Li2TiTa in Pmm2
functional: PBE
cell volume: 69.35 Å³
number of atoms in the cell: 4

potassium gallium telluride (KGaTe2) in I-42d, #122
functional: r²SCAN+rVV10
unit cell volume: 561.9 Å³
number of formula units Z: 4
volume per atom: 35.12 Å³

Gd3LaO4Cl4 in Amm2, #38
functional: r2SCAN
cell volume (24 atoms): 432.7 Å³
volume per atom: 18.03 Å³

bismuth gallium chromium sulfide (Bi7Ga16CrS32) in I4, #79
functional: r2SCAN
unit cell volume (Z = 2): 2740 Å³

Ru-Ga-Al compound Ru2GaAl in P4/mmm, #123
functional: PBEsol
unit cell volume: 53.05 Å³
number of atoms in the cell: 4

Pd9B in P-31m
functional: r2SCAN
volume of the unit cell (10 atoms): 143.1 Å³

Kr in P63/mmc
functional: r²SCAN+D3(BJ)
cell volume (2 atoms): 92.67 Å³
volume per atom: 46.33 Å³

chromium tungsten nitride (CrWN2) in Cm, #8
functional: MACE-MPA-0 (machine-learned potential)
volume of the conventional unit cell (Z = 2): 73.66 Å³